Simulation summary

Pt2RhSn [P4/mmm]; DFT-r2SCAN; a-axis resistivity at room temperature 49 μΩ·cm; electrical resistivity along the c axis at room temperature 38 μΩ·cm
As1 S1 Y2 [No. 166]; DFT-r2SCAN; a-axis resistivity at room temperature 18 μΩ·cm; electrical resistivity along the c axis at room temperature 16 μΩ·cm
Nb1 Pd2 [No. 71]; DFT-r2SCAN; a-axis resistivity at room temperature 10 μΩ·cm; b-axis resistivity at room temperature 11 μΩ·cm; electrical resistivity along the c axis at room temperature 21 μΩ·cm
Ca1 In1 [No. 139]; DFT-r2SCAN; a-axis resistivity at room temperature 41 μΩ·cm; electrical resistivity along the c axis at room temperature 14 μΩ·cm
Al2 Au2 Tb1 [No. 129]; DFT-r2SCAN; a-axis resistivity at room temperature 16 μΩ·cm; electrical resistivity along the c axis at room temperature 25 μΩ·cm
Si1 Ta5 [No. 65]; DFT-r2SCAN; a-axis resistivity at room temperature 33 μΩ·cm; b-axis resistivity at room temperature 52 μΩ·cm; electrical resistivity along the c axis at room temperature 28 μΩ·cm
Ni4 P2 Tm1 [No. 136]; DFT-r2SCAN; a-axis resistivity at room temperature 56 μΩ·cm; electrical resistivity along the c axis at room temperature 36 μΩ·cm
Co2 Si2 Zr1 [No. 139]; DFT-r2SCAN; a-axis resistivity at room temperature 18 μΩ·cm; electrical resistivity along the c axis at room temperature 7.5 μΩ·cm
Ag1 Ca2 N1 Rh1 [No. 123]; DFT-r2SCAN; a-axis resistivity at room temperature 28 μΩ·cm; electrical resistivity along the c axis at room temperature 3.5 μΩ·cm
ε-HfH2 [No. 139]; PBEsol + SOC; a-axis resistivity at room temperature 15 μΩ·cm; electrical resistivity along the c axis at room temperature 14 μΩ·cm
Ag9 In2 Zn1 [No. 123]; DFT-r2SCAN; a-axis resistivity at room temperature 6.4 μΩ·cm; electrical resistivity along the c axis at room temperature 8.3 μΩ·cm
Co2Pt3 [I4/mmm]; DFT-PBEsol; a-axis resistivity at room temperature 3.9 μΩ·cm; electrical resistivity along the c axis at room temperature 5.3 μΩ·cm